At the r2SCAN on a learned potential's paths level, V$_{\mathrm{Ca}}$ migration in CaGe$_{2}$O$_{5}$ (P$\bar{1}$) (ion charge: 2, path: the easiest that leads in all three directions) shows a migration energy for three-dimensional diffusion of 4.03 eV.